(110) tetragonal BaNi2Ge2 surface [I4/mmm, tetragonal], terminated by a half layer of BaGe2 over 2 Ni / DFT-r2SCAN / work function: 3.2 eV
Ti2PdCu2 [Immm], (013) surface / DFT-r2SCAN / work function: 4.6 eV
(331) NaCl-type HgPo surface / DFT-r2SCAN / work function: 4.9 eV
(10-11) hexagonal LaNi2Rh3 surface [P6/mmm, hexagonal], terminated by Ni over Rh / DFT-r2SCAN / work function: 4.3 eV
(101) tetragonal Co2PtAl3 surface [P4/mmm, tetragonal], 10.7 Å thick film / DFT-PBEsol / work function: 4.1 eV
Pd2Au3In8 [Cmmm], (100) surface, 9.2 Å film / DFT (LDA) / work function: 4.2 eV
(10-10) NiAs-type CoS surface, 8.6 Å thick film / HISS / work function: 5.3 eV; vs measured: CoS (P63/mmc): work function 4.21 eV (powder, UPS)
(001) orthorhombic Ca3Ga3Al2 surface [Cmcm, orthorhombic], terminated by Ca over Al / DFT-r2SCAN / work function: 2.8 eV
HfIrSn, slab model of the (110) surface, roughly 9 Å in thickness, outermost Ir sites occupied by Ru / DFT-r2SCAN / work function: 4.0 eV
(010) monoclinic Cu2CdSnSeS3 surface [Cm, monoclinic], terminated by CdSnSeS over CuS / DFT-r2SCAN / work function: 5.2 eV
(110) tetragonal La5IrS4 surface [I4/mmm, tetragonal] / DFT-r2SCAN / work function: 2.4 eV
(011) orthorhombic Li3MoO4 surface [Pmmn, orthorhombic] / DFT-r2SCAN / work function: 2.9 eV
(110) tetragonal InSb2Te surface [P4/mmm, tetragonal] / r²SCAN+rVV10 / work function: 4.3 eV
(11-20) rhombohedral Ru2Ir2CuAl3 surface [R-3m, rhombohedral], 10.5 Å thick film / DFT-HSE06 / work function: 4.9 eV
(100) tetragonal Gd2Cu2Cd surface [P4/mbm, tetragonal], terminated by Gd over Cu / DFT-r2SCAN / work function: 3.2 eV
(11-20) hexagonal HfCrC surface [P-62m, hexagonal], terminated by a half layer of Cr over 2 Hf / DFT-r2SCAN / work function: 4.1 eV